Simulation summary

crystal; space group; case; theory; result; experiment
Rb2P2S6; No. 71; holes; HSE06 + spin-orbit coupling; "Seebeck coefficient at 900 K (doping 1e+18 per cm³) 732 μV/K; Seebeck coefficient at 900 K (doping 1e+19 per cm³) 534 μV/K; Seebeck coefficient at 900 K (doping 1e+20 per cm³) 336 μV/K; Seebeck coefficient at 900 K (doping 1e+21 per cm³) 147 μV/K"; -
Pt6ZnGa; Cmmm; -; DFT-PBEsol; "transverse speed of sound in a polycrystal 1.395 km/s; elastic Debye temperature 192.5 K"; -
Ba3AgSi2O8; C2/m; -; DFT-r2SCAN; "energy above hull 65 meV/atom; cohesive energy 5.68 eV/atom; density 5.54 g/cm³"; -
Ca6SnO8; Fm-3m; Bi substituting for Sn, 1 in 4; DFT-r2SCAN; substitution energy 3.0 eV; -
CaLa2F8; No. 12; -; DFT-HSE06; "computed least direct gap 9.70 eV; computed band gap with spin-orbit coupling 9.66 eV"; -
T′-lanthanum cuprate; -; -; DFT-HSE06; sizes of the largest moments within atomic spheres (Cu) 0.65 μB; La2CuO4 (Cmce): ordered moment 0.5 μB (for Cu, approximate value)
LiDyO2; No. 62; -; DFT-r2SCAN; "nearest neighbours (Li–O) 1.90 Å; nearest neighbours (Dy–O) 2.20 Å"; -
Mg2Zn3Se2Te3; No. 160; -; DFT (LDA); energy of formation -0.7 eV/atom; -